Within r2SCAN, a (11-1)-oriented surface of BaMoO3(SeO3) [P21/c] (O-terminated, with BaOSe and O beneath, from the bulk band edges) is found to have a VBM depth below vacuum of 6.55 eV.